Computed values

Q: What does r2SCAN+rVV10 give for Pb₃Ag₂Se₄ in C2/m?
A: The band centre from the valence band top (filled shells, Se 4p) is -2.34 eV.

Q: What does r2SCAN give for InPd₄Ge in Pnma?
A: The nearest neighbours (Pd–Ge) is 2.47 Å and the nearest neighbours (Pd–In) is 2.65 Å.

Task: estimate the r2SCAN+rVV10 result for Sr2MgBiSb in Cmc21.
Answer: distance to the next valence band 0.00 eV

Q: What does r2SCAN give for RhCu₂O₂F in P6₃/mmc?
A: The calculated band gap is 0.0 eV.

Task: estimate the r2SCAN result for PdPt₃ in I4/mmm.
Answer: density of states within about 0.2 eV of the Fermi level 1.736 states/eV per atom and mean Fermi velocity 3.177 10⁵ m/s

Task: estimate the r2SCAN result for Sr2RhN2 in I4/mmm.
Answer: states at the Fermi level 0.61 per eV per atom

Task: estimate the r2SCAN result for Pt₂Mg₉Ba in I4₁/amd.
Answer: states at the Fermi level 0.60 per eV per atom

Task: estimate the r2SCAN result for Mg2Pt5Si in Pbam.
Answer: reflectance (450 nm) 59 %, reflectance (550 nm) 63 %, reflectance (633 nm) 67 % and reflectance (650 nm) 67 %

Task: estimate the r2SCAN+rVV10 result for ScSI in Pmmn.
Answer: shear modulus 19 GPa and Young's modulus 46 GPa

Task: estimate the r2SCAN+D4 result for α-ThSi2-type LaSi₂ in I4₁/amd.
Answer: volume 22 Å³/atom

Task: estimate the r2SCAN shifted to the HSE06 gap result for AlAg₇F₁₂ in P1̄.
Answer: calculated onset above band gap 0.00 eV, onset of direct absorption at 10 per μm 1.21 eV, direct absorption at 589 nm 23 per μm and efficiency of an ideal solar cell 0.5 μm thick by direct absorption 33.3 %

Task: estimate the r2SCAN+rVV10 with HSE06 band edges result for a TbMg(110) (Pm3̄m)/Sr₂SnS₄(100) (Ama2) Schottky contact (remark: this method failed a lab check: a barrier's change between two metals on one substrate; 4f levels left out).
Answer: electron barrier 0.50 eV and hole barrier 3.08 eV

Task: estimate the r2SCAN result for wolframite-type MoNiO₄.
Answer: density 5.761 g/cm³, mean distance to the nearest neighbour 1.864 Å, lattice constant a 4.572 Å, lattice constant b 5.668 Å, lattice constant c 4.865 Å and β of the conventional cell 90.84 °

Task: estimate the HSE06 result for W2AgTe4 in P3m1.
Answer: density of states within about 0.2 eV of the Fermi level 0.165 states/eV per atom

Task: estimate the r2SCAN result for the (110) surface of Na2ZnCl4 in Pnma (ending in 2 Cl over ZnCl).
Answer: filled surface states above valence top 0.78 eV and tensile surface stress averaged over directions -0.1 N/m

Q: What does PBEsol give for the Fe₂Sr₂OSe₂F₂(100) surface in I4/mmm (8.0 Å film)?
A: The magnetic moment is 0.8 μB/atom.